According to r2SCAN+rVV10, CuHgAuSnTe4 (I-4, no. 82) has a magnetic moment of 0.00 μB per formula unit.
At the r2SCANh level, NaZnN (Cmme) shows a total magnetic moment of 0.00 μB/formula unit.
According to r2SCAN+rVV10, K<sub>5</sub>CuSb<sub>2</sub> (R-3m) has a net moment per formula unit of 0.00 μB.
At the GGA-PBE level, MgPa2O6 (P42/mnm) shows a total spin moment of 0.00 μB/formula unit.
At the r2SCAN+rVV10 level, Li<sub>4</sub>Mn<sub>2</sub>N<sub>2</sub>S (I4/mmm) shows a net moment per formula unit of 0.00 μB.
According to r²SCAN, Sr<sub>4</sub>Mg<sub>3</sub>FeF<sub>16</sub> (Cm) (remark: another spin order may be lower) has a net magnetic moment of 4.01 μB/formula unit.
At the r2SCAN+rVV10 level, indium antimonate (InSbO<sub>4</sub>) (Cmmm) shows a magnetic moment of 0.00 μB per formula unit.
At the r²SCAN level, MgInAlF<sub>6</sub> (F-43m) shows a magnetic moment of 0.00 μB/formula unit.
At the r²SCAN level, Li<sub>2</sub>Mg<sub>5</sub>N<sub>4</sub> (I-42m) shows a magnetic moment of 0.00 μB/formula unit.
At the r²SCAN level, MgAu<sub>3</sub>Ga<sub>2</sub> (P-3m1) shows a magnetic moment per formula unit of 0.00 μB.
At the r2SCAN+U level, NiGeO2 (C2/m) shows a total moment μ<sub>tot</sub> of 0.00 μB per formula unit.
According to r²SCAN, LiScZr2N4 (R-3m) has a magnetic moment per formula unit of 0.00 μB.
According to r²SCAN, Sc2RuIn (Fm-3m) has a magnetic moment of 0.00 μB per formula unit.
At the r²SCAN level, ScWMoB<sub>6</sub> (P3m1) shows a total spin moment per formula unit of 0.00 μB.
At the r²SCAN level, FeCo<sub>2</sub>Ga (Fm-3m) shows a total magnetic moment per formula unit of 5.14 μB.
At the GGA-PBEsol level, MnFe<sub>4</sub>Ni<sub>5</sub> (P2/m) (remark: another spin order may be lower) shows a magnetic moment per formula unit of 14.59 μB.